DFT results

Compound  Symmetry  Theory  Remark  Result
ordered Cs0.5K0.5Sc4TiB8O2  #10  r2SCAN+rVV10  -  cell volume V 346.2 Å³; number of atoms in the cell 32
Co3Mn  #187  r2SCAN+rVV10  doubtful  cell volume V (4 atoms) 45.64 Å³
Pt2Ge3  #62  OFR2  -  cell volume V 347.0 Å³; number of atoms in the cell 20
In4SSe  #12  LDA  -  cell volume V 296.9 Å³; number of formula units Z 2; volume per atom 24.74 Å³